## Hf3Ga (Cmcm, orthorhombic)
r2SCAN meta-GGA results
ΔE_hull: 55 meV atom⁻¹
E_coh per atom: 5.78 eV atom⁻¹
DOS(EF): 0.96 per eV per atom
bare electronic specific heat coefficient γ: 9.04 mJ/(mol K²)
ρ: 12.26 g/cm3
ΔHf (incl. SOC): -0.296 eV atom⁻¹

## YZrPd2 (Amm2, orthorhombic)
r2SCAN meta-GGA results
ΔE_hull: 40 meV atom⁻¹
E_coh per atom: 5.26 eV atom⁻¹
DOS(EF): 0.65 per eV per atom
bare electronic specific heat coefficient γ: 6.16 mJ/(mol K²)
ρ: 7.97 g/cm3

## TiCo4Al (F-43m, cubic)
r2SCAN meta-GGA results
ΔE_hull: 161 meV atom⁻¹
E_coh per atom: 4.77 eV atom⁻¹
DOS(EF): 1.04 per eV per atom
bare electronic specific heat coefficient γ: 14.70 mJ/(mol K²)
ρ: 7.03 g/cm3

## CoNi9Cu2 (P4/mmm, tetragonal)
r2SCAN meta-GGA results
ΔE_hull: 38 meV atom⁻¹
E_coh per atom: 4.50 eV atom⁻¹
DOS(EF): 0.87 per eV per atom
bare electronic specific heat coefficient γ: 24.7 mJ/(mol K²)
ρ: 9.28 g/cm3

## PuZn2 (Fd-3m, cubic)
r2SCAN meta-GGA results
ΔE_hull: 41 meV atom⁻¹
E_coh per atom: 2.34 eV atom⁻¹
DOS(EF): 0.71 per eV per atom
bare electronic specific heat coefficient γ: 5.01 mJ/(mol K²)
ρ: 11.04 g/cm3
ΔHf (incl. SOC): -0.256 eV atom⁻¹
experiment: density = 10.54 g/cm³ (Cu2Mg type, X-ray density)

## Sr6RhIr (Amm2)
r²SCAN+rVV10 results
ΔE_hull: 31 meV atom⁻¹
E_coh per atom: 3.28 eV atom⁻¹
DOS(EF): 0.61 per eV per atom
bare electronic specific heat coefficient γ: 11.44 mJ/(mol K²)
ρ: 4.71 g/cm3
ΔHf (incl. SOC): -0.130 eV atom⁻¹

## YPd14In (P4/mmm)
r2SCAN meta-GGA results
ΔE_hull: 20 meV atom⁻¹
E_coh per atom: 4.33 eV atom⁻¹
DOS(EF): 0.91 per eV per atom
bare electronic specific heat coefficient γ: 34.2 mJ/(mol K²)
ρ: 11.17 g/cm3

## Ta5RhIr4 (P4/mmm, tetragonal)
r2SCAN meta-GGA results
ΔE_hull: 18 meV atom⁻¹
E_coh per atom: 7.99 eV atom⁻¹
DOS(EF): 0.69 per eV per atom
bare electronic specific heat coefficient γ: 16.3 mJ/(mol K²)
ρ: 18.69 g/cm3
ΔHf (incl. SOC): -0.624 eV atom⁻¹